First-principles data

* tetragonal Ni$_2$GdP$_2$ (I4/mmm): r2SCAN unit cell volume (10 atoms) 141.2 Å³